Simulation summary

LuNi2B2C (I4/mmm) by r²SCAN, for its lowest face → surface formation energy per unit area 1.79 J m-2, work function Φ 4.21 eV
As1 Ga2 In1 N2 (Imm2) by MACE-MPA-0 (machine-learned potential) (remark: doubtful: it relaxed to a cell whose proportions differ from the given one's by over 8%) → lowest zone-centre optic mode frequency (negative when imaginary) 62.06 cm-1